First-principles data

Formula  Space group  Functional  Remark  Result
ScMn₂Zn₄  I4/mmm  PBEsol  not the ground state  total spin moment 5.18 μB per formula unit
SrHf(BO3)2  R-3c  r²SCAN  -  total spin moment per formula unit 0.00 μB
Mn₄NiC₂As  P6̄m2  HSE06  another spin order may be lower  net magnetic moment per f.u. 11.24 μ_B
CoCr₃Cl₁₂  C2/m  r2SCAN+U+rVV10  the magnetic order is undecided  net magnetic moment per f.u. 9.00 μ_B
Fe₆O₇F₅  Pm  r2SCAN+U  -  total magnetic moment per formula unit 1.00 μB
TlOs₂O₆  Fd3̄m  PBE  -  net magnetic moment per f.u. 0.00 μ_B
RbCdScTe₃  Cmcm  r2SCAN+rVV10  -  total magnetization 0.00 μB per formula unit
CaZn₃S₄  P4̄2₁m  r²SCAN  -  total spin moment 0.00 μB per formula unit
GaAlTe₂  P6̄m2  HSE06  -  magnetic moment 0.00 μB per formula unit
InSbNi2O6  R3  PBE+U  -  net magnetic moment per f.u. 0.00 μ_B
EuTi₂Ir₂  I4/mmm  r²SCAN  another spin order may be lower  net magnetic moment per f.u. 7.44 μ_B
Rb2LiRhBr6  Fm-3m  PBEsol  -  magnetic moment 0.00 μB per formula unit
YBiO₂Br₂  Pmma  PBEsol  -  total magnetization 0.00 μB per formula unit
CuGaCl₄  P4̄2c  r2SCAN+rVV10  -  total magnetization 0.00 μB per formula unit
FeCoB₂  Pmn2₁  PBE  -  magnetic moment 1.13 μB/formula unit
L12 TaRh₃  Pm3̄m  rVV10  -  magnetic moment 0.00 μB per formula unit
Rb₃W₂I₉  R3m  r2SCAN+rVV10  -  magnetic moment 0.00 μB per formula unit
LaAu₄Si₂  Cmmm  r²SCAN  -  magnetic moment 0.00 μB/formula unit
Ti₂WRh₉  R3m  r²SCAN  -  total magnetic moment 0.00 μB/formula unit
Y₂RhGa  Fm3̄m  r2SCAN+rVV10  -  magnetic moment per formula unit 0.00 μB
Mo₃B  Pnma  r²SCAN  -  magnetic moment 0.00 μB per formula unit
La₂Sc₂Mg₁₅  R3̄m  r²SCAN  -  net magnetic moment 1.51 μB per formula unit
Th3Pd5-type Er₃Si₅  -  r²SCAN  4f moments left out  net magnetic moment 0.00 μB/formula unit
MnFeCo  P3̄m1  r²SCAN  -  total magnetization 0.00 μB per formula unit
CuC₄H₄O₄·H₂O  Pmn2₁  r2SCAN+rVV10  the magnetic order is undecided  total magnetization 1.00 μB per formula unit
RbCeHgTe₃  Cmcm  r2SCAN+rVV10  -  magnetic moment 0.00 μB per formula unit
Co2Zn3Sb4  C2/c  r2SCAN+rVV10  -  total spin moment 0.00 μB/formula unit
Mn₃NiP  P4/mmm  r²SCAN  not the ground state  net moment 11.22 μB/formula unit
scandium aluminate  R3m  r²SCAN  -  net magnetic moment 0.00 μB/formula unit
LuAg3Br6  P2/m  r2SCAN+rVV10  -  magnetic moment 0.00 μB/formula unit
Fe₅Be₂P  I4/mmm  r²SCAN  -  magnetic moment 11.34 μB/formula unit
SbTeSe₃  P2₁/m  vdW-DF-cx  -  total spin moment 0.00 μB/formula unit